First-principles data

formula & space group & functional & cell volume [Å³] & number of atoms in the cell \\
\hline
K2GaF5 & P4/mmm & optB88-vdW & 137.2 & 8 \\